r²SCAN + spin-orbit coupling predicts that Cu1 Mn1 S4 Ti1 [Imma] has an orbital moments (spins along b, Cu) of 0.007 μB, an orbital moments (spins along b, Ti) of -0.004 μB, an orbital moments (spins along a, Cu) of 0.011 μB and an orbital moments (spins along a, Ti) of -0.005 μB.
r²SCAN + spin-orbit coupling gives B2 Fe1 Mo2 [P4/mbm] an orbital moments (spins along c, Fe) of 0.056 μB and an orbital moments (spins along a, Fe) of 0.053 μB.
r²SCAN + spin-orbit coupling gives Co1 Ni1 Pt2 [Pmmm] an orbital moments (spins along b, Co) of 0.094 μB and an orbital moments (spins along a, Pt) of 0.083 μB.
r²SCAN + spin-orbit coupling predicts that Fe1 Mn6 N2 Sn1 [P4/mmm] has an orbital moments (spins along c, N) of -0.002 μB and an orbital moments (spins along a, N) of -0.001 μB.
r²SCAN + spin-orbit coupling predicts that Co1 Pt1 Ti2 [P4/mmm] has an orbital moments (spins along c, Ti) of -0.004 μB, an orbital moments (spins along c, Co) of 0.047 μB, an orbital moments (spins along c, Pt) of 0.007 μB and an orbital moments (spins along a, Ti) of 0.005 μB.
r²SCAN + spin-orbit coupling predicts that Ga1 Mn1 Ru1 V1 [F-43m] has an orbital moments (spins along [1 −1 1], V) of -0.012 μB and an orbital moments (spins along [110], V) of 0.001 μB.
r²SCAN + spin-orbit coupling gives Cr4 Cu1 Se8 Sn1 [F-43m] an orbital moments (spins along a, Cu) of 0.007 μB and an orbital moments (spins along a, Cr) of -0.005 μB.
r²SCAN + spin-orbit coupling predicts that L12 Pd3Au [Pm-3m] has an orbital moments (spins along a, Pd) of 0.027 μB.
r²SCAN + spin-orbit coupling gives Ba1 Cu1 Mn1 Se3 [Cmcm] an orbital moments (spins along c, Cu) of 0.007 μB and an orbital moments (spins along a, Cu) of 0.000 μB.
r²SCAN + spin-orbit coupling predicts that Sc2VPt9 [P4/mmm] has an orbital moments (spins along c, V) of 0.049 μB and an orbital moments (spins along a, V) of 0.027 μB.
r²SCAN + spin-orbit coupling gives Cu(SO4)2 [C2/m] an orbital moments (spins along [−0.39 0 1], Cu) of 0.007 μB and an orbital moments (spins along b, Cu) of 0.044 μB.
r²SCAN + spin-orbit coupling predicts that Ag1 V1 Zr2 [P4/mmm] has an orbital moments (spins along c, V) of -0.044 μB and an orbital moments (spins along a, V) of -0.036 μB.
r²SCAN + spin-orbit coupling gives Br7 Cu2 Rb3 [Ccce] an orbital moments (spins along b, Cu) of 0.012 μB and an orbital moments (spins along a, Cu) of 0.020 μB.
r²SCAN + spin-orbit coupling gives RaLa2FeS5 [I4/mcm] an orbital moments (spins along c, Fe) of 0.064 μB and an orbital moments (spins along [110], Fe) of 0.054 μB.
r²SCAN + spin-orbit coupling predicts that Co1 Pt2 Rh6 [C2/m] has an orbital moments (spins along b, Co) of 0.074 μB.
r²SCAN + spin-orbit coupling gives Hf1 Mn1 Rh2 [P4/mmm] an orbital moments (spins along a, Hf) of -0.006 μB.